Calculations on BiSn2Cu in P21/m, no. 11 with DFT-PBEsol yield a unit-cell volume (8 atoms) of 183.9 Å³.
With DFT-PBEsol, we obtain for ZrHfN2 in P4/mmm, no. 123 a unit cell volume of 46.24 Å³, a number of formula units Z of 1 and a volume per atom of 11.56 Å³.
With DFT-r2SCAN, we obtain for PaAg7Se6 in R3, no. 146 a unit-cell volume (hexagonal axes) of 1008 Å³ and a number of formula units Z of 3.
Calculations on Ta4MgC2As in P-6m2 with r2SCAN+SOC yield a volume of the unit cell of 119.9 Å³, a number of atoms in the cell of 8 and a volume per atom of 14.99 Å³.
With AM05, we obtain for RuTiWTa in F-43m, no. 216 a unit cell volume (16 atoms) of 244.9 Å³ and a volume per atom of 15.31 Å³.
With r2SCAN+rVV10, we obtain for LiInSe2 in I41/amd a volume of the unit cell (16 atoms) of 345.8 Å³.
With DFT-PBE, we obtain for greenockite (cadmium sulphide) a conventional cell volume of 103.6 Å³, a number of formula units Z of 2 and a volume per atom of 25.89 Å³.
Calculations on PtLaP in P-6m2, no. 187 with DFT-PBEsol yield a volume of the conventional unit cell of 61.68 Å³ and a number of atoms in the cell of 3.
Calculations on MoZrN2 in P-6m2, no. 187 with DFT-PBE yield a volume of the conventional unit cell (4 atoms) of 51.70 Å³ and a volume per atom of 12.92 Å³.
With r2SCAN+rVV10, we obtain for K2AgHF2I2 in C2221, no. 20 a cell volume V (32 atoms) of 765.8 Å³.
With DFT-r2SCAN, we obtain for NiCo3Y4 in Pmm2, no. 25 a unit cell volume (Z = 1) of 165.6 Å³.
Calculations on GeSn4SeTe4 in I4mm, no. 107 with DFT-HSE06 yield a cell volume of 609.4 Å³ and a number of atoms in the cell of 20.
Calculations on Li4OI2 in I4/mmm, no. 139 with DFT (LDA) yield a unit cell volume (14 atoms) of 237.0 Å³.
Calculations on NiRh4Pt4 in I4/mmm with DFT-r2SCAN yield a cell volume V (18 atoms) of 256.1 Å³.
With TPSS, we obtain for AlGaSb2 in P-4m2, no. 115 a cell volume V (4 atoms) of 118.6 Å³.
Calculations on MnV2Si6 in C222, no. 21 with DFT-PBEsol yield a unit cell volume (18 atoms) of 218.3 Å³ and a volume per atom of 12.13 Å³.
With DFT-PBEsol, we obtain for AlAs in Pa-3 a unit cell volume (Z = 8) of 335.2 Å³.
Calculations on AgK2F6 in C2/m, no. 12 with DFT-r2SCAN yield a cell volume of 267.7 Å³ and a number of atoms in the cell of 18.
With HSE06+D3(BJ), we obtain for Sn2ZrS6 in C2/m, no. 12 a cell volume V (18 atoms) of 392.6 Å³.
With SevenNet-l3i5 (machine-learned potential), we obtain for Ca2Sr2Rb3CsAs4 in Fmm2, no. 42 a unit cell volume of 1870 Å³ and a number of atoms in the cell of 48.
Calculations on Ga2InScO6 in Cm, no. 8 with SevenNet-0 (machine-learned potential) yield a cell volume (20 atoms) of 250.2 Å³ and a volume per atom of 12.51 Å³.
With DFT-r2SCAN, we obtain for CaLaGa3OS6 in Cmm2 a unit cell volume (48 atoms) of 1053 Å³.
Calculations on HfBe5 in P6/mmm, no. 191 with DFT-r2SCAN yield a cell volume of 60.69 Å³, a number of atoms in the cell of 6 and a volume per atom of 10.12 Å³.
With DFT-PBE, we obtain for Hf7O8N4 in P1, no. 1 a volume of the unit cell (Z = 1) of 231.4 Å³.
Calculations on BaMn2P2 in P-3m1 with DFT (LDA) yield a unit cell volume of 89.74 Å³ and a number of atoms in the cell of 5.
With DFT-r2SCAN, we obtain for zinc-blende cobalt mononitride a unit cell volume of 76.88 Å³, a number of atoms in the cell of 8 and a volume per atom of 9.610 Å³.
Calculations on Pd2CaBa3O6 in C2, no. 5 with DFT-r2SCAN yield a unit cell volume (24 atoms) of 396.0 Å³.
With DFT-PBEsol, we obtain for Ce3YAg8In4 in Pm-3m a conventional cell volume of 338.2 Å³ and a number of formula units Z of 1.
Calculations on SnHgSeTe in P4/mmm, no. 123 with PET-MAD-S 1.6 (machine-learned potential) yield a unit-cell volume (Z = 1) of 111.6 Å³.
Calculations on Mg2CdTe2Se in Cmc21 with PET-OMAD-S (machine-learned potential) yield a unit cell volume of 750.5 Å³ and a number of formula units Z of 4.
With DFT-HSE06, we obtain for NbTi3C in Pm-3m, no. 221 a cell volume of 74.34 Å³ and a number of formula units Z of 1.
Calculations on K2LiAlH6 in Fm-3m with DFT-r2SCAN yield a cell volume V of 466.3 Å³ and a number of atoms in the cell of 40.